DFT results

With r²SCAN+rVV10 with HSE06 band edges, we obtain for Ru (101̄1) on a Bi₂Se₃O₁₀ (110) substrate (remark: this method failed a lab check: a barrier's change between two metals on one substrate) an electron barrier of 1.71 eV and a hole barrier of 2.98 eV.
Calculations on PdSi on Si(111), with segregated F with r²SCAN with HSE06 band edges (remark: this method failed its lab check) yield an electron barrier of 0.30 eV and a hole barrier of 0.82 eV.
Calculations on polar orthorhombic hafnia-structured HfO₂ (110) covered by Pd (111) with r²SCAN+rVV10 with HSE06 band edges yield an electron barrier of 3.46 eV.
Calculations on Pt₆Si₅ (001) on a MoO₃ (100) substrate with r²SCAN+rVV10 with HSE06 band edges (remark: this method failed a lab check: a barrier's change between two metals on one substrate) yield an electron barrier of 0.23 eV and a hole barrier of 2.97 eV.
With r²SCAN+rVV10 with HSE06 band edges, we obtain for baddeleyite-structured HfO₂ (111) covered by Ni (001) an electron barrier of 1.98 eV. In experiments on Ni on HfO2, the Schottky barrier for electrons is 3.4 eV (ALD film on (100) Si, internal photoemission).
With r²SCAN+rVV10 with HSE06 band edges, we obtain for Fd-3m LaRh2(110) on F-43m SiC(110) (remark: this method failed a lab check: a barrier's change between two metals on one substrate) an electron barrier of 0.82 eV and a hole barrier of 1.40 eV.
Calculations on the interface between a-B₀.₈Mg₀.₂O₁.₄ and GaN with r²SCAN with hybrid band edges (remark: a learned potential made the glass; this method failed a lab check: barrier for electrons) yield an electron barrier of 4.171 eV.
With r²SCAN+rVV10 with HSE06 band edges, we obtain for Ti₅Se₄ (110) on a GeS (100) substrate (remark: this method failed a lab check: a barrier's change between two metals on one substrate) an electron barrier of 0.44 eV and a hole barrier of 1.25 eV.